Simulation summary

Within r2SCAN+rVV10, CaMo₂O₅(SeO₃)₂ (P1̄) is found to have a unit cell volume (Z = 2) of 445.1 Å³.